La3Mg2Pd3In [Amm2] | DFT (r2SCAN) | modulus of rigidity: 24.3 GPa | Young's modulus: 65.0 GPa | Poisson ratio (ν): 0.34 | ρ: 6.87 g/cm3 | incompressibility K: 67.2 GPa | A_U: 0.39
BiCe2Rb3Se6 [C2/m] | r²SCAN+rVV10 | m_e* along a: 21 m_0 | m_e*[010]: 22 m_0
ordered Hg0.125Zn0.875S0.75Se0.25 [P3m1] | DFT-PBEsol | m_e*: 0.14 m_0
Sn2Rh3La [P6/mmm] | DFT (r2SCAN) | reflectance at 450 nm: 52 % | reflectance at 550 nm: 46 % | reflectance at 633 nm: 66 % | reflectance at 650 nm: 67 %
LiCu2Si [Fm-3m] | hybrid DFT (HSE06) | density of states within about 0.2 eV of the Fermi energy: 0.188 states/eV per atom | mean Fermi speed: 12.90 10⁵ m/s
Ti4MoCu3 [P4/mmm] | HSE12s | calculated bandgap energy: 0.00 eV
PrBr3 [P6_3/m], hole transport | hybrid DFT (HSE06) | Seebeck coefficient S at T = 900 K and doping concentration 1e+18 cm⁻³: 842 uV/K | Seebeck coefficient S at T = 900 K and doping concentration 1e+19 cm⁻³: 643 uV/K | Seebeck coefficient S at T = 900 K and doping concentration 1e+20 cm⁻³: 445 uV/K | Seebeck coefficient S at T = 900 K and doping concentration 1e+21 cm⁻³: 247 uV/K
Ni2SbTe [P-3m1] | r²SCAN+rVV10 | Ni 3d projected DOS at the Fermi level (states/eV per Ni atom): 0.58 | Sb 5s projected DOS at the Fermi level (states/eV per Sb atom): 0.065 | Sb 5p projected DOS at the Fermi level (states/eV per Sb atom): 0.27 | Te 5s projected DOS at the Fermi level (states/eV per Te atom): 0.015 | Te 5p projected DOS at the Fermi level (states/eV per Te atom): 0.63
Y6Sb3TeSe2 [C2/m] | r²SCAN+rVV10 | imaginary part of the dielectric constant due to interband transitions at 0.5 eV: 14 | imaginary part of the dielectric constant due to interband transitions at 0.75 eV: 4.0 | imaginary part of the dielectric constant due to interband transitions at 1 eV: 1.9 | imaginary part of the dielectric constant due to interband transitions at 1.25 eV: 1.3 | imaginary part of the dielectric constant due to interband transitions at 1.5 eV: 2.7 | imaginary part of the dielectric constant due to interband transitions at 2 eV: 4.4
Co2Nb3Si [Fd-3m] | DFT (r2SCAN) | bulk modulus B: 203 GPa
GeAs2O4 [P2_1/c], F(O), site 4e at 0.17 0.7 0.52, in the growth that favours it most | r²SCAN with HSE06 band edges (remark: further charges may be stable) | ΔH_f (E_F = E_VBM + E_g/2): 1.17 eV
Cu3SbSe4 [I-42m] | DFT (LDA) | bulk modulus B: 77 GPa